Simulation summary

| compound | space group | method | net spin moment (with spin-orbit coupling) [μB per formula unit] |
|---|---|---|---|
| La₁₀In₃Te₃ | P6̄2m | DFT-r2SCAN | 1.94 |
| Ba₂La₃Sn₄ | P2₁/c | DFT-r2SCAN | 0.93 |
| Bi6AtO12 | R-3 | r2SCAN+rVV10 | 0.98 |
| Rb4PbPa3O12 | Im-3m | DFT-r2SCAN | 0.00 |